DFT results

We ran HSE06 hybrid DFT on LuAgS2 (P3m1) and found that its net moment per formula unit is 0.00 μB.
We ran r2SCAN meta-GGA on intermetallic Co2NiGa3 (P-3m1) and found that its total magnetic moment per formula unit is 1.85 μB.
We ran HSE12 on iridium tungsten oxide (Ir3WO8) (Immm) and found that its total spin moment is 1.00 μB per formula unit.
When As1 I1 Se1 (C2) is calculated with r²SCAN+rVV10, the magnetic moment is 0.00 μB/formula unit.
When LiSc2Rh (Fm-3m) is calculated with r2SCAN meta-GGA, the total magnetic moment is 0.00 μB per formula unit.
We ran r²SCAN+rVV10 on C6N4 (tetracyanoethylene) (P2_1/c) and found that its magnetic moment is 0.00 μB/formula unit.
We ran r²SCAN+rVV10 on W3Mo2O15 (Cc) and found that its magnetic moment is 0.00 μB/formula unit.
We ran DFT (PBEsol) on TiCrN2 (P3m1) (remark: another spin order may be lower) and found that its magnetic moment per formula unit is 2.10 μB.
When O1 Te1 Tl4 (P2_1/m) is calculated with r²SCAN+rVV10, the total magnetic moment is 0.00 μB per formula unit.
We ran r2SCAN meta-GGA on intermetallic CuSn2 (Pa-3) and found that its net moment per formula unit is 0.00 μB.
We ran r2SCAN meta-GGA on Al1 In1 O6 Te1 (P312) and found that its magnetic moment per formula unit is 0.00 μB.
When ZnMn3Te4 (I-42m) is calculated with r²SCAN+rVV10, the magnetic moment per formula unit is 0.00 μB.
We ran r2SCAN meta-GGA on zirconium oxide (Zr2O) (I4_1/amd) and found that its total magnetic moment per formula unit is 0.00 μB.
We ran optB86b-vdW on intermetallic TaCo (Pm-3m) (remark: not the ground state) and found that its total spin moment is 1.68 μB/formula unit.
When Na5FeF8 (R-3m) is calculated with r2SCAN meta-GGA (remark: another spin order may be lower), the total spin moment per formula unit is 5.00 μB.
We ran r²SCAN+rVV10 on barium mercury plutonium telluride (BaHgPuTe3) (P2_1/m) and found that its total magnetic moment is 0.00 μB per formula unit.